We ran EV93 on a neutral vacancy on the aluminum sublattice (site 1 of 4) in Al4 B3 Ga1 N8 (space group Cm) (32 atoms/cell) (remark: doubtful: the cell, or its vacuum, may be too small for this result) and found that its net spin magnetisation per cell is 0.997 μ_B and its highest spin magnetic moment among all atomic sites is 0.493 μ_B.
We ran GAM on a hydrogen-for-oxygen substitution (site 1 of 5) in Ca1 Ge2 O5 (space group P1̄) (substituted fraction x = 1/20) and found that its net spin magnetisation per cell is 0.999 μ_B and its highest spin magnetic moment among all atomic sites is 0.278 μ_B.
We ran r2SCAN on a neutral vacancy on the silicon sublattice (site 2 of 2) in Mg3 N8 Si3 Y2 (space group Pm) (32 atoms/cell) and found that its net spin magnetisation per cell is 4 μ_B and its highest spin magnetic moment among all atomic sites is 0.664 μ_B.
When N substituting for O in MoOCl3 (space group C2) (1 in 6) is calculated with r2SCAN, the net spin magnetisation per cell is 5 μ_B.
We ran r2SCAN on a lead-for-ruthenium substitution in Ba2 La1 O6 Ru1 (space group R3̄) (substituted fraction x = 1/4) (remark: not the ground state) and found that its net spin magnetisation per cell is 8 μ_B and its highest spin magnetic moment among all atomic sites is 1.628 μ_B.